* Ir1 La1 Si2 (Cmcm): r2SCAN conventional cell volume 311.4 Å³, number of formula units Z 4